First-principles data

crystal	symmetry	functional	result
FePtNi2	I4/mmm, #139	GGA-PBEsol	conventional cell volume (8 atoms) 95.58 Å³
LuBa2Cu3O6	P4/mmm	r²SCAN	conventional cell volume (12 atoms) 174.3 Å³